Computed values

* monoclinic Ga₃Rh₂Sc₂Ge (Cm): r²SCAN single-crystal elastic constant C11 206 GPa, single-crystal elastic constant C12 90.3 GPa, single-crystal elastic constant C13 88.1 GPa, single-crystal elastic constant C22 212 GPa, single-crystal elastic constant C23 122 GPa, single-crystal elastic constant C33 160 GPa
* Na4Ce3PmS8 (R-3m): r²SCAN effective mass of electrons 2.00 m_0
* hexagonal Au₄Na₆K (P6̄m2): r²SCAN unscreened Drude plasma frequency ħω_p 3.13 eV, lowest principal unscreened plasma frequency 3.01 eV, position of the lowest plasmon resonance 7.38 eV, plasmonic figure of merit −ε′/ε″ at 633 nm 0.35, total solar absorptance of an opaque surface 46 %, daylight transmittance of a 10 nm film 52 %
* cubic Sn₃In (Pm3̄m): r2SCAN+rVV10 net magnetization 0.00 Bohr magnetons per atom
* tetragonal Nb₅TaTi₂ (I4/mmm): r²SCAN Nb–Nb nearest-neighbor distance 2.85 Å, Ta–Nb nearest-neighbor distance 2.85 Å, Ti–Nb nearest-neighbor distance 2.85 Å
* AlTaO4 (Pnc2), electrons: HSE06 + spin-orbit coupling absolute Seebeck coefficient S(T = 300 K) at doping level N = 1e+18 cm⁻³ -758 uV/K, absolute Seebeck coefficient S(T = 300 K) at doping level N = 1e+19 cm⁻³ -560 uV/K, absolute Seebeck coefficient S(T = 300 K) at doping level N = 1e+20 cm⁻³ -363 uV/K, absolute Seebeck coefficient S(T = 300 K) at doping level N = 1e+21 cm⁻³ -173 uV/K
* cubic TiBa₄P₄ (P4̄3n): r2SCAN and r2SCAN+rVV10 low-frequency dielectric constant 18.1
* monoclinic ScCa₂SbO₆ (P2₁/c): r²SCAN one-dimensional rms displacement of Ca atoms at 298 K 0.081 Å, one-dimensional rms displacement of Sc atoms at 298 K 0.060 Å, one-dimensional rms displacement of Sb atoms at 298 K 0.050 Å, one-dimensional rms displacement of O atoms at 298 K 0.079 Å
* trigonal Cd₂EuI₆ (P3̄1m), temperature: 300: Boltzmann equation in r2SCAN+rVV10 (remark: without scattering by spins) direction-averaged lattice thermal conductivity κ_L at 300 K from dispersion-corrected r2SCAN 0.63 W/(m·K), r2SCAN BTE phonon thermal conductivity κ_ph in the direction of poorest heat conduction at 300 K 0.33 W/(m·K), ratio of largest to smallest principal lattice thermal conductivity at 300 K from the phonon Boltzmann equation at the r²SCAN level 2.39
* amorphous Si₀.₈₉Al₀.₁₁OxNy (N/(N+O) = 0.85): r2SCAN+rVV10 (remark: a learned potential made the glass) electronic dielectric constant ε_el 3.91, ε_s 9.00
* trigonal ZnCd₇Se₅Te₃ (P3m1), neutral O interstitial (Oᵢ), relative to the pure elements, supercell of 48 atoms: r²SCAN ΔE_f -0.13 eV
* rhombohedral ZnRh₄Zr₂Mg (R3̄m): r²SCAN enthalpy of formation -0.84 eV/atom